We ran r²SCAN on Y4Ru2Pt in No. 166 and found that its mean Bader basin volume (Y) is 16.5 Å³, its mean Bader basin volume (Ru) is 32.3 Å³ and its mean Bader basin volume (Pt) is 26.7 Å³.